Simulation summary

hexagonal intermetallic AlLaSn [No. 194] | PBEsol | cell volume: 154.6 Å³ | number of atoms in the cell: 6
hexagonal TaSiC2 [No. 186] | PBEsol | cell volume: 97.59 Å³ | number of formula units Z: 2
cubic intermetallic HfMo2 [No. 227] | PBE | cell volume: 434.0 Å³ | number of atoms in the cell: 24
Mg6Ir2Cu [P-3m1] | PET-OMAD-S (machine-learned potential) | cell volume: 147.4 Å³ | number of atoms in the cell: 9 | volume per atom: 16.38 Å³
rocksalt NaCl [No. 225] | HSE06 | cell volume: 180.7 Å³ | number of formula units Z: 4
triclinic Ti4N5 (titanium nitride) [No. 2] | r²SCAN | cell volume (Z = 2): 184.5 Å³
monoclinic YKSiSe2S2 [No. 4] | r²SCAN | cell volume (14 atoms): 371.4 Å³ | volume per atom: 26.53 Å³
tetragonal SrCu2O2 (strontium copper oxide) [No. 141] | r2SCAN+rVV10 | cell volume: 286.9 Å³ | number of atoms in the cell: 20
InLuGe2O7 [C2/m] | BEEF-vdW | cell volume: 608.9 Å³ | number of atoms in the cell: 44
CdNiCr3O8 [R-3m] | PBE+U | cell volume (hexagonal axes, 39 atoms): 499.2 Å³
monoclinic Hg2Mg2Se3S [No. 6] | r²SCAN | cell volume (8 atoms): 215.4 Å³ | volume per atom: 26.93 Å³
trigonal Cu2ScAlO4 (copper scandium aluminum oxide) [No. 164] | LDA | cell volume (Z = 1): 87.54 Å³ | volume per atom: 10.94 Å³
Ba3Sr5S8 [Amm2] | r²SCAN | cell volume: 947.2 Å³ | number of formula units Z: 2 | volume per atom: 29.60 Å³
hexagonal IrB2 (iridium boride) [No. 194] | r²SCAN | cell volume (Z = 2): 56.97 Å³ | volume per atom: 9.496 Å³
orthorhombic intermetallic Ca2MgRh2 [No. 71] | HSE06 | cell volume: 213.2 Å³ | number of atoms in the cell: 10 | volume per atom: 21.32 Å³
Sc8MnFeCu6 [Fmmm] | PET-OMat-S (machine-learned potential) | cell volume: 1083 Å³ | number of atoms in the cell: 64 | volume per atom: 16.92 Å³